LaNiO₄ (space group P1̄) by r2SCAN+U => effective hole mass along a direction tilted 24° from the c axis 1.2 m0, effective mass of holes at 30° to the ac-plane normal 2.0 m0, hole mass 27° off the a-axis 6.9 m0
MnMgCs₂Br₆ (space group R3̄m) by r2SCAN+U+rVV10 => basal-plane hole effective mass 1.8 m0
alpha-In₂CdSe₄ by r2SCAN+rVV10 => basal-plane hole effective mass 0.83 m0, effective mass of holes in the c direction 1.2 m0
Sr3Te2S (space group P-3m1) by r2SCAN+rVV10 => basal-plane hole effective mass 0.57 m0, effective mass of holes in the c direction 1.2 m0